Computed values

crystal  symmetry  case  theory  remark  result
Rb2Tl2PdO6  C2/m, monoclinic  -  r2SCAN  -  Rb-site Vzz -10.4 ×10²¹ V/m²; Rb-site field-gradient asymmetry parameter 0.13; unsigned quadrupole coupling constant (QCC) of Rb 33.5 MHz; highest Rb NQR frequency 16.8 MHz; Tl-site Vzz 21.0 ×10²¹ V/m²; Tl-site field-gradient asymmetry parameter 0.03
LiCa3RuO6  R-3c, rhombohedral  T = 300 K  r2SCAN  -  size of cubic forces relative to harmonic forces in per cent for classical thermal motion 16; 100 × τ_4ph⁻¹/τ_total⁻¹ for heat-carrying modes 14; percentage contribution of tunneling to thermal conductivity 19
Ba2YO4  I4/mmm, tetragonal  -  r2SCAN  -  reflectivity (450 nm) 5 %; reflectivity (550 nm) 12 %; reflectivity (633 nm) 34 %; reflectivity (650 nm) 34 %
Pnma MoO3(100) on Pm-3m TlBr(110)  -  -  r²SCAN+rVV10 with HSE06 band edges  -  band offset VBM(MoO3) − VBM(TlBr) -3.16 eV; band offset CBM(MoO3) − CBM(TlBr) -1.81 eV
Na2ScBO4  I-4, tetragonal  -  AM05  -  directional harmonic mean hole mass ⟨1/mh*⟩⁻¹ 4.762 mₑ
TlCdTeCl  P3m1, trigonal  -  r²SCAN+rVV10 shifted to the HSE06 gap  -  long-wavelength limit of the optical refractive index n∞ 2.44; ε∞ 5.96; RI at 589 nm 2.71; long-wavelength refractive-index anisotropy 0.228; birefringence (λ = 589 nm) 0.376; energy at which direct absorption first reaches 1 per micrometre 2.52 eV
NbO2  I41/amd  -  r2SCAN  -  minimum niobium–oxygen bond distance d_min 2.01 Å
LaSc3Se6  P2_1/m, monoclinic  (30-1) surface  r2SCAN  -  E_vac − E_VBM 6.0 eV
ordered CdTe0.5Se0.5  P-4m2, tetragonal  Se_Cd, growth conditions giving the lowest defect formation energy  r²SCAN+rVV10 with HSE06 band edges  further charges may be stable  energy of defect formation with the Fermi level at the gap centre 1.82 eV
WPtCu  P4/nmm, tetragonal  -  r2SCAN  -  bulk resistivity times mean free path along the axis where the product is largest 26.5 ×10⁻¹⁶ Ω m²
Y2MgAg  Fm-3m, cubic  -  r2SCAN  -  optical dielectric constant (real part, 633 nm) -2.2; imaginary permittivity ε″ at 633 nm 12
NaCr(CO3)(PO4)  P2_1, monoclinic  -  r²SCAN+U  -  Curie point 17 K; molecular-field ordering temperature 32 K; Weiss temperature 32 K; bandwidth of spin-wave excitations 15 meV; spin wave stiffness parameter Dsw 21 meV Å²; exchange stiffness constant Aex 0.12 pJ/m
NbTi2Mo2S10  Cm, monoclinic  neutral V_Ti (site 2 of 2), periodic cell with 30 atoms  vdW-DF-cx  doubtful: the cell, or its vacuum, may be too small for this result  mean density of states in a window of roughly ±0.4 eV centred on EF 0.459 states/eV per atom
Ba3Cr2TaO9  Ama2  -  r²SCAN+U  -  mean atoms-in-molecules (AIM) basin volume for Ba 21.3 Å³; mean atoms-in-molecules (AIM) basin volume for Cr 7.2 Å³; mean atoms-in-molecules (AIM) basin volume for Ta 8.9 Å³; mean atoms-in-molecules (AIM) basin volume for O 12.4 Å³
Ca3InP3  Pnma, orthorhombic  H_i  DD-RSH-CAM  -  E(+/−) - E_VBM 1.26 eV; E_CBM - E(+/−) 0.56 eV
Y4Mg3Ir2  P2/m, monoclinic  (20-1) surface  r2SCAN  -  work function Φ 2.9 eV
AgV2O6  P-1, triclinic  -  r2SCAN  -  electron effective mass for density of states calculations 5.4 mₑ; Nc at room temperature 3.2e+20 cm⁻³; energy separation to the next conduction band of the same spin 1.64 eV; hole eff. mass 1.4 mₑ; mh* (DOS) 4.2 mₑ; valence band effective density of states Nv at room temperature 2.1e+20 cm⁻³
RbBiS2  R-3m  holes  r²SCAN + spin-orbit coupling  The undoped crystal's own electrons and holes change the coefficient by 10 μV/K or more up to 10¹⁸ per cm³ at 900 K, and the second set's often at heavier doping and lower temperature too. Those values hang on the gap, and on giving electrons and holes the same relaxation time. r2SCAN usually makes a gap too narrow. HSE06 gives these bands a gap of 1.49 eV  thermoelectric power (TEP) at 900 K with doping of 1e+18 per cubic centimetre 593 μV/K; thermoelectric power (TEP) at 900 K with doping of 1e+19 per cubic centimetre 644 μV/K; thermoelectric power (TEP) at 900 K with doping of 1e+20 per cubic centimetre 449 μV/K; thermoelectric power (TEP) at 900 K with doping of 1e+21 per cubic centimetre 248 μV/K
Si–Si0.3125Ge0.6875 heterointerface, (001) orientation, at the in-plane lattice constant of Si0.4375Ge0.5625  -  -  HSE06 + spin-orbit coupling  -  band offset CBM(Si0.3125Ge0.6875) − CBM(Si) 0.596 eV; band offset VBM(Si) − VBM(Si0.3125Ge0.6875) -0.424 eV; theoretical Eg(Si) 0.750 eV; theoretical Eg(Si0.3125Ge0.6875) 0.922 eV
YAu2GaAl  P4/nmm  -1.6% biaxial strain in the (001) plane  r2SCAN  -  mean density of states in a window of roughly ±0.2 eV centred on EF 0.455 states/eV per atom; half-trace of the in-plane stress tensor (compression negative) -1.550 GPa
Ti4Co7Ni  P2/m, monoclinic  -  r2SCAN  -  mean density of states in a window of roughly ±0.4 eV centred on EF 1.307 states/eV per atom; highest Γ-point phonon frequency of the simulation cell 388.5 cm⁻¹
PtS-type platinum(II) oxide  -  (101) surface, O termination above 2 Pt  r2SCAN  -  work function Φ 5.6 eV
LaCmO2Cl2  P4mm, tetragonal  -  r2SCAN  -  La-site Vzz 3.69 ×10²¹ V/m²; La-site field-gradient asymmetry parameter 0.00; unsigned quadrupole coupling constant (QCC) of La 18.4 MHz; highest La NQR frequency 3.94 MHz; O-site Vzz -1.07 ×10²¹ V/m²; O-site field-gradient asymmetry parameter 0.94
RhPS  Pca2_1, orthorhombic  -  r²SCAN+rVV10  -  K0 177 GPa